Simulation summary

r2SCAN run on monoclinic Sr₂Cu₂Au (C2/m, monoclinic) finished: formation energy = -0.31 eV per atom
HSE06 run on monoclinic Sc₄SiTe₂Se (P2/m, monoclinic) finished: calculated band gap with spin-orbit coupling = 0.00 eV
r2SCAN run on ZrSiO4 (I41/amd), vacancy of O next to a vacancy of Si (remark: v_O–v_Si can rearrange into a lower defect) finished: metastable transition level above valence band (0/-1) = 1.52 eV, metastable transition level above valence band (-1/-2) = 1.45 eV
r2SCAN run on trigonal Sr₃Fe₂IrO₉ (P3̄m1, trigonal) finished: mean spins with what they induce (Fe) = 4.61 μB, mean spins with what they induce (Ir) = 3.04 μB
r2SCAN+rVV10 with HSE06 band edges run on hafnium oxide (110) [Fm3̄m] with a silver phosphate (110) [P4̄3n] overlayer finished: valence offset (film less substrate) = 0.321 eV, conduction offset (film less substrate) = -3.34 eV
r2SCAN+rVV10 run on hexagonal HoHCl₂ (P6₃/mmc, hexagonal) finished: bulk modulus = 33 GPa
r2SCAN run on Hf₄Fe metallic glass (remark: a learned potential made the glass) finished: harmonic heat capacity (100 K) = 0.127 J/(g K), harmonic heat capacity (150 K) = 0.144 J/(g K), harmonic heat capacity (200 K) = 0.152 J/(g K), harmonic heat capacity (250 K) = 0.155 J/(g K), harmonic heat capacity (300 K) = 0.157 J/(g K), harmonic heat capacity (400 K) = 0.159 J/(g K)
r2SCAN+rVV10 shifted to the HSE06 gap run on C8H18Cu3N12O6S2 (P-1) finished: refractive index at long wavelengths = 1.74, electronic permittivity = 3.01, refractive index at 589 nm = 1.78, birefringence at long wavelengths = 0.362, birefringence at 589 nm = 0.405, Abbe number = 21
r2SCAN run on Sn7GeO16 (Immm) finished: formation energy = -1.84 eV per atom
HSE06 run on a-SiN₁.₃₃₃, nitrogen-site arsenic, site average (remark: this method missed its lab check in oxides; a learned potential made the glass) finished: vertical level above valence band (charge +1 to 0) = 1.58 eV, vertical level below conduction band (charge +1 to 0) = 2.63 eV
HSE06 run on rhombohedral Rb₂Sr(CO₃)₂ (R3̄m, rhombohedral) finished: calculated band gap = 5.95 eV
DD-RSH-CAM run on tetragonal ZrO₂, zirconium-site tungsten finished: emission width at 300 K (hole capture at charge +1) = 0.76 eV
r2SCAN with HSE06 band edges run on wurtzite-stannite Cu₂HgGeS₄, copper-site magnesium, at the allowed chemical potentials that minimize its formation energy (remark: further charges may be stable) finished: formation energy with Fermi level in mid gap = 0.49 eV
r2SCAN+D3(BJ) run on tetragonal Rh₄Zn₃Sb (I4/mmm, tetragonal), (1 0 0) surface plane, thickness t = 4.3 Å finished: surface energy = 2.01 J/m²
r2SCAN run on rhombohedral Sc₄RhIr₂ (R3̄m, rhombohedral) finished: states at the Fermi level = 0.58 per eV per atom
r2SCAN run on LiNbO3-type ZnSnO₃ (R3c, rhombohedral), tin-site zirconium, 1 of 8 replaced finished: substitution energy = -5.33 eV
r2SCAN+U run on Zr2MoO6 (P-1) finished: electron mass (at 37° from c) = 1.5 m_e, electron mass (at 42° from the normal to the bc plane) = 2.4 m_e, electron mass (at 19° from the normal to the ac plane) = 7.5 m_e
r2SCAN with hybrid band edges run on amorphous Al0.5Ga0.5O0.91N0.39 on GaN (remark: a learned potential made the glass) finished: hole barrier = 0.102 eV
r2SCAN run on Ca3Ru2O7 (P2/c), (100) surface, ending in O over Ca finished: moment within spheres of topmost atoms (Ru) = 1.13 μB
r2SCAN+U run on rhombohedral CuFeF₆ (R3̄, rhombohedral) finished: energy above hull = 0.0 meV/atom, density = 4.08 g/cm³
r2SCAN run on spinel NiCo₂S₄ finished: formation energy = -0.54 eV per atom
r2SCAN run on tetragonal MnAu₄Zn₃ (P4/mmm, tetragonal) finished: shear modulus = 25.0 GPa, Young's modulus = 70.4 GPa, Poisson ratio = 0.41, density = 13.6 g/cm³, hydrostatic bulk modulus = 131 GPa, universal anisotropy index = 8.1
r2SCAN run on rhombohedral MgCdSeS (R3m, rhombohedral) finished: refractive indices for light polarised (across c) = 2.231, refractive indices for light polarised (along c) = 2.200
HSE06 run on KHg(HF2)F4 (P-1) finished: calculated least direct gap = 2.69 eV, calculated band gap with spin-orbit coupling = 2.73 eV, calculated least direct gap with spin-orbit coupling = 2.75 eV